## NaMoO3 (No. 221)
PBE results
volume of the unit cell (5 atoms): 59.42 Å³
volume per atom: 11.88 Å³

## PbSnS2 (No. 38)
rVV10 results
volume of the unit cell (Z = 2): 208.8 Å³

## Mo3Zn3N (No. 227)
r2SCAN results
unit cell volume (Z = 16): 1426 Å³

## Ge34Sb5 (No. 2)
r²SCAN+rVV10 results
cell volume (Z = 2): 1882 Å³
volume per atom: 24.13 Å³

## NaV3O7 (No. 5)
r2SCAN results
unit cell volume: 275.4 Å³
number of formula units Z: 2

## Na2SeS4 (No. 14)
r²SCAN+rVV10 results
unit cell volume (Z = 4): 666.4 Å³

## Sc5Sn3 (No. 193)
r²SCAN+rVV10 results
cell volume (Z = 2): 370.7 Å³
volume per atom: 23.17 Å³

## Rb2V2Br5Cl (No. 38)
HSE03 results
remark: not the ground state
unit-cell volume: 628.1 Å³
number of formula units Z: 2

## Cd4CuO5 (No. 87)
MACE-MPA-0 (machine-learned potential) results
unit cell volume (20 atoms): 257.4 Å³

## ZnAl2S4 (Fd-3m)
HSE06 results
unit cell volume: 1006 Å³
number of formula units Z: 8

## Sc3ZnC2 (No. 194)
r2SCAN results
cell volume (Z = 2): 190.3 Å³

## Hf3ScN (No. 63)
r2SCAN results
unit-cell volume (20 atoms): 369.2 Å³
volume per atom: 18.46 Å³

## Ce2RuN3H (Immm)
r2SCAN results
cell volume V: 170.8 Å³
number of atoms in the cell: 14

## ThTiGe3 (No. 194)
r2SCAN results
cell volume (Z = 2): 197.9 Å³

## YMn2Zn (R3m)
PBEsol results
conventional cell volume (hexagonal axes, 12 atoms): 198.7 Å³
volume per atom: 16.56 Å³

## Mg2CoPtSb2 (No. 115)
HSE06 results
volume of the conventional unit cell (Z = 1): 115.4 Å³
volume per atom: 19.24 Å³